| compound | space group | method | unit-cell volume [Å³] | number of formula units Z |
|---|---|---|---|---|
| AlCo$_2$Pa | Fm$\bar{3}$m | r2SCAN | 255.5 | 4 |